Computed values

r²SCAN gives monoclinic MoFeNi [C2/m] a logarithmic volume derivative of the magnetic moment of 1.38 and a bulk modulus B of 216 GPa.